| Formula | Symmetry | Theory | Result | lab value |
|---|---|---|---|---|
| LaPdAu | Cmcm | r²SCAN | mass density 10.63 g/cc; E_compound − E_competing phases 40 meV per atom; E_coh 4.67 eV per atom; density of states at the Fermi level 0.43 per eV per atom | - |
| SnS | P213 | r²SCAN+rVV10 | mass density 4.71 g/cc; E_compound − E_competing phases 52 meV per atom; E_coh 3.74 eV per atom | SnS (Pnma): cohesive energy 682 kJ/mol (heats of formation); SnS (herzenbergite, Pnma): density 5.197 g/cm³ (calculated from X-ray cell) |
| CuSn | P6/mmm | r²SCAN | mass density 7.902 g/cc; average nearest-neighbor distance 2.716 Å; unit-cell edge length a 5.379 Å; c 4.585 Å; mean bond length between the Cu site and its 10 nearest neighbours 2.721 Å | - |
| Bi2N | R-3m | rVV10 | mass density 10.47 g/cc; average nearest-neighbor distance 2.586 Å; unit-cell edge length a 3.535 Å; c 37.98 Å; mean bond length between the Bi site and its 3 nearest neighbours 2.586 Å | - |
| BSe | R3m | r²SCAN+rVV10 | mass density 4.58 g/cc; E_compound − E_competing phases 30 meV per atom; E_coh 4.71 eV per atom | - |
| ordered ZnSn0.5Ge0.5P2 | I-4 | r²SCAN | mass density 4.36 g/cc; E_compound − E_competing phases 7 meV per atom; E_coh 3.23 eV per atom | - |
| In2MoO6 | P2/c | r²SCAN | mass density 6.33 g/cc; E_compound − E_competing phases 28 meV per atom; E_coh 5.00 eV per atom | - |
| Mn2NbS6 | C2/m | r²SCAN | mass density 3.67 g/cc; E_compound − E_competing phases 53 meV per atom; E_coh 4.28 eV per atom; density of states at the Fermi level 0.31 per eV per atom | - |
| ordered GaCl0.5Br2.5 | Pm | HSE06+D3 | mass density 3.201 g/cc; average nearest-neighbor distance 2.218 Å; unit-cell edge length a 6.943 Å; unit cell dimension b 7.099 Å; c 6.957 Å; interaxial angle β in the conventional cell 119.6 ° | - |